Calculated properties

formula; symmetry; theory; result
CuNb4Sc; P4/mmm, No. 123; rVV10; "unit cell volume (Z = 1) 109.1 Å³; volume per atom 18.19 Å³"
TaSnSe4; P2/m; PBE+D3(BJ); "unit cell volume 145.3 Å³; number of atoms in the cell 6; volume per atom 24.21 Å³"
InLaNiPd3; R3m, No. 160; PET-OMat-S (machine-learned potential); unit cell volume (hexagonal axes, Z = 3) 330.1 Å³
Al2Ga3N2Sb3; R3m, No. 160; PBEsol; unit cell volume (hexagonal axes, 30 atoms) 632.8 Å³